Computed values

With r2SCAN + spin-orbit coupling, we obtain for AuTi2S4 (space group Fd-3m) a gold orbital moment m_orb for S ∥ a of 0.008 Bohr magnetons and a titanium orbital moment m_orb for S ∥ a of -0.005 Bohr magnetons. Calculations on As₀.₄₉Ge₀.₂₁Te₀.₂S₀.₁ glass with r2SCAN+rVV10 (remark: a learned potential made the glass) yield a gravimetric density of 4.833 g/cm3, a tensile modulus of 27.925 GPa, a ⟨CN⟩ of 2.920, an average bond distance of 2.500 Å and an energy of formation from the elements of 0.044 eV per atom. With HSE06, we obtain for BiAlO₃ (space group I4/m) a calculated VBM–CBM gap of 3.12 eV. With r2SCAN, we obtain for BaNiRhGe₂ (space group I4̄m2) a Fermi-level DOS projected onto Ba 5d orbitals (per eV per Ba atom) of 0.43, a Fermi-level DOS projected onto Ni 3d orbitals (per eV per Ni atom) of 0.79, a Fermi-level DOS projected onto Rh 4d orbitals (per eV per Rh atom) of 0.70, a Fermi-level DOS projected onto Ge 4s orbitals (per eV per Ge atom) of 0.031 and a Fermi-level DOS projected onto Ge 4p orbitals (per eV per Ge atom) of 0.45.